Calculations on Nb3MoC2N2 [P4/mmm] with HSE06 yield a conventional cell volume of 84.46 Å³ and a number of atoms in the cell of 8.

Calculations on Ca2BiI [R-3m] with r²SCAN yield a unit cell volume (hexagonal axes, Z = 3) of 432.4 Å³.

With PBEsol+D3(BJ), we obtain for Rb4Si2GeCS2 [Cm] a unit cell volume of 511.6 Å³ and a number of atoms in the cell of 20.

Calculations on TiHf2O6 [P-3m1] with PBEsol yield a volume of the unit cell (9 atoms) of 91.82 Å³.

With r²SCAN, we obtain for AuAsF6 [Ia-3] a unit cell volume (Z = 8) of 858.2 Å³.

With PBE, we obtain for NiMn4P [Pccm] a conventional cell volume of 137.9 Å³ and a number of atoms in the cell of 12.

Calculations on Sn8AuPd [C222] with PET-OMat-S (machine-learned potential) yield a unit-cell volume (20 atoms) of 514.1 Å³ and a volume per atom of 25.71 Å³.

With r²SCAN, we obtain for GaTlCl5F [P1] a unit-cell volume (Z = 1) of 179.2 Å³.

Calculations on Sc5Se4 [I4/m] with r²SCAN yield a unit cell volume (18 atoms) of 417.8 Å³ and a volume per atom of 23.21 Å³.

With SevenNet-0 (machine-learned potential), we obtain for Na4Cl3Br [P4/mmm] a cell volume of 178.8 Å³, a number of formula units Z of 1 and a volume per atom of 22.35 Å³.

With LDA, we obtain for AlAs (aluminum arsenide) a unit-cell volume of 179.0 Å³, a number of atoms in the cell of 8 and a volume per atom of 22.38 Å³.

With r²SCAN, we obtain for Pu2Ir3Zn [R-3m] a unit-cell volume (hexagonal axes) of 320.0 Å³ and a number of atoms in the cell of 18.

With HSE06+D3, we obtain for MgGeO3 (magnesium metagermanate) [P2_1/m] a unit cell volume of 121.4 Å³ and a number of atoms in the cell of 10.

With SevenNet-l3i5+D3(BJ) (machine-learned potential), we obtain for Mg3ZnO4 [Cmmm] a unit cell volume of 151.9 Å³ and a number of formula units Z of 2.

With HSE06, we obtain for Ga2Cd [I4_1/amd] a unit cell volume (Z = 4) of 248.2 Å³ and a volume per atom of 20.68 Å³.

Calculations on SnGa4Sb2Se [I-42m] with r²SCAN yield a unit cell volume (16 atoms) of 446.3 Å³.